[DFT (r2SCAN)] rock-salt YSe (Fm-3m): volume of the conventional unit cell = 191.0 Å³, number of atoms in the cell = 8
[r2SCAN+rVV10] CsKHg2SbAs (P3m1): unit cell volume = 203.8 Å³, number of formula units Z = 1, volume per atom = 33.97 Å³
[r2SCAN-L] In4GaB3Sb8 (P3m1): unit-cell volume (Z = 1) = 443.7 Å³
[DFT (r2SCAN)] RuCuAl (Cmmm): cell volume = 154.1 Å³, number of formula units Z = 4
[DFT-PBE] V6Ni7Si16 (Fm-3m): volume of the conventional unit cell = 1437 Å³, number of atoms in the cell = 116
[hybrid DFT (HSE06)] RhNiCd2 (P4/mmm): unit cell volume = 62.49 Å³, number of formula units Z = 1
[DFT-PBEsol] Ta2FeCoNi4 (Cmmm): cell volume V = 190.4 Å³, number of formula units Z = 2
[r2SCAN+rVV10] Sr2Ga3 (Cmcm): cell volume = 549.6 Å³, number of formula units Z = 4